Simulation summary

RaPbTeO₆ in P312, No. 149
functional: DFT (r2SCAN)
r2SCAN gap without the coupling: 2.24 eV

TlAgO(SeO₄) in C2/c, No. 15
functional: DFT (r2SCAN)
r2SCAN gap without the coupling: 0.81 eV